r²SCAN predicts that the P 2p photoelectron line of chalcopyrite-type ZnSiP₂ (reference: CoP, in space group 62) has an E_B referred to the valence-band maximum (VBM) of 128.05 eV, a core-level shift of -1.45 eV, a ΔBE (initial-state contribution) of -2.07 eV and a screening contribution to the core-level shift of 0.62 eV.

r²SCAN gives the Ge 3d photoelectron line of chalcopyrite CdGeAs₂ (reference: germanium, in space group 227) an E_B referred to the valence-band maximum (VBM) of 29.78 eV, a core-level shift of 0.42 eV, a ΔBE (initial-state contribution) of 0.41 eV and a screening contribution to the core-level shift of 0.01 eV.

HSE predicts that the Sn 3d5/2 photoelectron line of Sn₅O₆ (space group P2₁/c) has an E_B referred to the valence-band maximum (VBM) of 482.57 eV.

r²SCAN predicts that the S 2p core level of Bi2GeS4 (space group R-3m) (reference: 2H-TaS2, in space group 194) has an E_B referred to the valence-band maximum (VBM) of 160.72 eV, a core-level shift of -0.09 eV, a ΔBE (initial-state contribution) of 0.06 eV and a screening contribution to the core-level shift of -0.14 eV.

HSE gives the O 1s core level of MnInO3 (space group P63/mmc) an E_B referred to the valence-band maximum (VBM) of 527.85 eV.

r²SCAN predicts that the S 2p photoelectron line of Cu₂AlBS₄ (space group I4̄) (reference: 2H-TaS2, in space group 194) has an E_B referred to the valence-band maximum (VBM) of 162.48 eV, a core-level shift of 1.67 eV, a ΔBE (initial-state contribution) of 0.85 eV and a screening contribution to the core-level shift of 0.81 eV.

HSE predicts that the O 1s core level of monoclinic GaAlO3 (space group C2/m) has an E_B referred to the valence-band maximum (VBM) of 527.46 eV.

r²SCAN gives the Li 1s photoelectron line of M-LiTa₃O₈ (reference: lithium, in space group 229) an E_B referred to the valence-band maximum (VBM) of 52.84 eV, a core-level shift of -1.86 eV, a ΔBE (initial-state contribution) of -4.39 eV and a screening contribution to the core-level shift of 2.52 eV.

r²SCAN predicts that the Ba 3d photoelectron line of Ba₅Ta₄O₁₅ (space group P3̄m1) (reference: barium, in space group 229) has an E_B referred to the valence-band maximum (VBM) of 777.65 eV, a core-level shift of -2.85 eV, a ΔBE (initial-state contribution) of -4.74 eV and a screening contribution to the core-level shift of 1.89 eV.

HSE predicts that the O 1s core level of α-NbO2 (space group I41/a) has an E_B referred to the valence-band maximum (VBM) of 529.10 eV.

HSE predicts that the Ba 3d5/2 photoelectron line of CaFe2O4-type BaGd₂O₄ has an E_B referred to the valence-band maximum (VBM) of 773.22 eV.

HSE gives the O 1s photoelectron line of Ba₄Nb₂O₉ (space group P6₃/m) an E_B referred to the valence-band maximum (VBM) of 526.24 eV.

r²SCAN predicts that the Ta 4f core level of MgTa2O6 (space group P42/mnm) (reference: tantalum, in space group 229) has an E_B referred to the valence-band maximum (VBM) of 24.01 eV, a core-level shift of 2.41 eV, a ΔBE (initial-state contribution) of 0.58 eV and a screening contribution to the core-level shift of 1.83 eV.

HSE predicts that the Ga 2p3/2 photoelectron line of ordered In₀.₁₂₅Ga₀.₈₇₅Sb (space group F4̄3m) has an E_B referred to the valence-band maximum (VBM) of 1113.95 eV.

r²SCAN gives the Al 2p photoelectron line of ordered Ga₀.₇₅Al₀.₂₅P (space group I4̄2m) (reference: aluminium, in space group 225) an E_B referred to the valence-band maximum (VBM) of 72.55 eV, a core-level shift of -0.15 eV, a ΔBE (initial-state contribution) of -0.91 eV and a screening contribution to the core-level shift of 0.77 eV.

HSE predicts that the Ga 2p3/2 photoelectron line of Ga₂GeO₅ (space group Pnnm) has an E_B referred to the valence-band maximum (VBM) of 1111.93 eV.